Within DFT-HSE06, Na3LuO3 (space group Pm-3m) is found to have a unit cell volume of 97.24 Å³ and a number of atoms in the cell of 7.

Within EAM (force field), AgAl3 (space group P2/c) is found to have a unit cell volume (8 atoms) of 133.4 Å³ and a volume per atom of 16.67 Å³.

Nb3W (space group Pm-3n) was studied in DFT-r2SCAN, where its unit cell volume equals 142.1 Å³ and its number of atoms in the cell equals 8.

Within GFN1-xTB (tight binding), ordered Hf0.25Ti0.75N (space group R-3m) is found to have a unit cell volume (hexagonal axes) of 226.2 Å³ and a number of atoms in the cell of 24.

Within DFT-PBEsol, SrAgP (space group P6_3/mmc) is found to have a unit cell volume of 135.1 Å³, a number of atoms in the cell of 6 and a volume per atom of 22.51 Å³.

Within r²SCAN+rVV10, Cs3Mg2HgCl9 (space group P-3m1) is found to have a unit cell volume (15 atoms) of 402.6 Å³.

Within PET-OMat-S (machine-learned potential), CoAl4 (space group I4/m) is found to have a unit cell volume of 141.8 Å³ and a number of atoms in the cell of 10.

Within HISS, Sn4Si9C (space group Cm) is found to have a unit cell volume of 597.3 Å³ and a number of formula units Z of 2.